Calculated properties

Calculations on Fe3GaGe2 (space group P6/mmm) with DFT-r2SCAN yield a net magnetic moment of 0.00 μB/formula unit. Calculations on La2Fe2O3S2 (space group I4/mmm) with v2-sregTM (remark: other calculations of this phase find no net moment) yield a net magnetic moment of 7.65 μB/formula unit. With HSEsol, we obtain for CaFeO6Sc2 (space group R-3, no. 148) (remark: another spin order may be lower) a net magnetic moment of 2.0 μB/formula unit. With DFT-r2SCAN, we obtain for Fe11Ir4Mn (space group Pm-3m, no. 221) (remark: another spin order may be lower) a net magnetic moment of 39.03 μB/formula unit. With DFT-HSE06, we obtain for Co2AgAl (space group P4/mmm) (remark: doubtful: it relaxed to a cell whose proportions differ from the given one's by over 8%; another spin order may be lower) a net magnetic moment of 3.46 μB/formula unit. With AM05, we obtain for MgTaCo2 (space group Fm-3m) (remark: doubtful: the smearing may have much effect on the result; other calculations of this phase find no net moment) a net magnetic moment of 0.61 μB/formula unit. With DFT-r2SCAN, we obtain for Al3FeYb2 (space group R-3m, no. 166) a net magnetic moment of 2.47 μB/formula unit. Calculations on Sc17Mo3TcO36 (space group P1) with DFT-r2SCAN (remark: the magnetic order is undecided) yield a net magnetic moment of 2.00 μB/formula unit. Calculations on CaRhSi (space group P213) with DFT-r2SCAN yield a net magnetic moment of 0.00 μB/formula unit. With DFT-r2SCAN, we obtain for Cu3Ge4NaO12 (space group Im-3, no. 204) (remark: the magnetic order is undecided) a net magnetic moment of 2.0 μB/formula unit. Calculations on FeLa2NiO6 (space group P21/c, no. 14) with r²SCAN+U yield a net magnetic moment of 6.0 μB/formula unit. With DFT-r2SCAN, we obtain for Co3MnNi6 (space group P21/m, no. 11) (remark: another spin order may be lower) a net magnetic moment of 13.62 μB/formula unit. With DFT-PBEsol, we obtain for Cs2Ge5La4Se7Y2 (space group P1, no. 1) a net magnetic moment of 0.00 μB/formula unit. Calculations on CoRu2Sb (space group Fm-3m, no. 225) with v2-sregTM (remark: another spin order may be lower) yield a net magnetic moment of 2.05 μB/formula unit. Calculations on LaTa7N2 (space group P4/mmm) with DFT-r2SCAN yield a net magnetic moment of 0.00 μB/formula unit. With r²SCAN+rVV10, we obtain for Sc5SnTe5 (space group C2/m, no. 12) a net magnetic moment of 0.00 μB/formula unit.